W3MnB4 (space group Pmm2) was studied in r2SCAN, where its R(450 nm) equals 53 %, its R(550 nm) equals 55 %, its R(633 nm) equals 57 % and its R(650 nm) equals 57 %.

Within HSE06, NaGd(SO4)2·H2O (space group P3221) is found to have an electronic part of the relative permittivity (ε_el) of 2.50, an index of refraction (n) of 1.58, a refractive index anisotropy (Δn) of 0.050, an electronic zero-frequency reflectivity R(0) of 0.051 and a clamped-ion polarisability of 13.9 Å³ per formula unit.

A (10-11) slab of Pd6Te (space group R-3m) (terminated by a half layer of Te, with Pd beneath) was studied in r2SCAN, where its surface formation energy equals 1.29 J/m2.

Zr2SnPt (space group Amm2) (3/3 superlattice) was studied in PBEsol, where its DOS within ~0.4 eV of E_F equals 0.683 states/eV per atom.

Hf3Cu5 (space group P4/mmm) was studied in r2SCAN, where its Cu–Cu nearest-neighbor distance equals 2.59 Å and its shortest Hf–Cu distance equals 2.71 Å.

Within r2SCAN, SmOs4B4 (space group P42/n) is found to have a bulk modulus K of 274 GPa.

CuAu5Al (space group Cmcm) was studied in r2SCAN, where its DOS at the Fermi level (SOC included) equals 0.26 per eV per atom.

Within r2SCAN, Sr2EuRuO6 (space group P21/c) (at 600 K) is found to have a lattice contribution to the thermal conductivity along a within one grain of size 100 nm of 1.5 W/m·K, an intragranular κ_lat along the b axis (grain size 100 nm) of 1.5 W/m·K and a lattice thermal conductivity along the c axis within a single 100 nm grain of 1.6 W/m·K.

MgInGa4 (space group Immm) was studied in r2SCAN, where its average Bader charge of Mg equals 1.56 e, its average Bader charge of In equals 0.29 e and its average Bader charge of Ga equals -0.46 e.

Within HSEsol+SOC, ordered Ba0.5Ca0.5IrGe3 (space group Amm2) (P = 12 GPa) is found to have a mean atomic volume of 18.0 Å³ per atom.

Within PET-MAD-S 1.6 (machine-learned potential), ordered Ca2PBr0.5I0.5 (space group R-3m) is found to have a ΔH_f of -1.77 eV per atom.

BaIn2Ga2 (space group I4/mmm) was studied in r2SCAN, where its lattice constant a equals 4.787 Å, its lattice parameter c equals 11.30 Å, its crystallographic density D_x equals 6.494 g/cm^3, its average nearest-neighbour interatomic distance equals 2.882 Å, its minimum distance from Ba to its nearest neighbors equals 3.616 Å and its maximum distance from Ba to its first-shell neighbors equals 3.703 Å.

Ho3TaO7 (space group C2221) was studied in r2SCAN, where its density-of-states mass of conduction electrons equals 1.7 mₑ, its effective density of states in the conduction band at 300 K equals 5.6e+19 cm⁻³, its spacing of the two lowest CBs equals 0.10 eV, its effective mass of a hole (m*_h) equals 2.0 mₑ, its hole DOS effective mass equals 2.1 mₑ and its effective density of states in the valence band at 300 K equals 7.8e+19 cm⁻³.

Mg2Au4ZnGe (space group R-3m) was studied in r2SCAN, where its principal component of the electric field gradient at the magnesium site equals 0.09 ×10²¹ V/m², its magnesium electric field gradient (EFG) asymmetry parameter equals 0.00, its absolute value of eQV_zz/h at the magnesium nucleus equals 0.455 MHz, its highest-frequency Mg NQR line equals 0.137 MHz, its principal component of the electric field gradient at the zinc site equals -0.12 ×10²¹ V/m² and its zinc electric field gradient (EFG) asymmetry parameter equals 0.00.

Within r2SCAN+rVV10, Sr3GeN (space group Pm-3m) is found to have a total magnetic moment per atom of 0.11 μB per atom.

Within r2SCAN+U, CaCu(SeO3)2 (space group C2/c) is found to have a ΔH_f of -1.50 eV per atom.

Ca3CuIn3Sn2 (space group P-62m) was studied in r2SCAN, where its partial DOS of Ca 3d states at E_F per eV and Ca atom equals 0.17, its partial DOS of Cu 3d states at E_F per eV and Cu atom equals 0.067, its partial DOS of In 5s states at E_F per eV and In atom equals 0.073, its partial DOS of In 5p states at E_F per eV and In atom equals 0.20, its partial DOS of Sn 5s states at E_F per eV and Sn atom equals 0.027 and its partial DOS of Sn 5p states at E_F per eV and Sn atom equals 0.24.

Within r2SCAN, CaMg2Cu2Sn2 (space group R-3m) is found to have a free-carrier plasma frequency of 4.07 eV, a square root of the mean-square Fermi velocity of 8.03 ×10⁵ m/s, a λ × ρ_0 of 24.1 ×10⁻¹⁶ Ω m², a lowest Drude plasma frequency of 3.41 eV, a Drude plasma energy (maximum over directions) of 4.37 eV and a product of resistivity and electron mean free path along the most favourable axis of 21.1 ×10⁻¹⁶ Ω m².

Ni12Pt3Cu (space group P4/mmm) was studied in r2SCAN+SOC, where its orbital magnetic moment of copper with spins along c equals 0.005 μ_B and its μ_orb of Cu (spins ∥ a) equals 0.005 μ_B.

Within r2SCAN+SOC, electrons in MgCdTeSe (space group R3m) is found to have a S (900 K, doping 1e+18 cm⁻³) of -412 μV K⁻¹, a S (900 K, doping 1e+19 cm⁻³) of -222 μV K⁻¹ and a S (900 K, doping 1e+20 cm⁻³) of -83 μV K⁻¹.

Within r2SCAN+U+rVV10, O1-NiO2 (space group P-3m1) (at 300 K) is found to have a third-order anharmonic force in classically sampled thermal configurations as a percent of the harmonic force of 12, a four-phonon scattering as a percentage of all scattering of heat-carrying phonons of 3 and a coherences' conductivity κ_C as a percentage of total lattice thermal conductivity of 0.00.

A (100) slab of MgLaPd2Al (space group P4/nmm) (12.8 Å thin film) was studied in r2SCAN, where its work function φ equals 3.49 eV.

FeCu4Zn5 (space group P4/mmm) was studied in r2SCAN, where its bulk modulus K equals 135 GPa.

Li2Rh2GeO6 (space group C2/m) was studied in r2SCAN, where its average Bader charge of Li equals 0.92 e, its average Bader charge of Rh equals 1.31 e, its average Bader charge of Ge equals 2.40 e and its average Bader charge of O equals -1.14 e.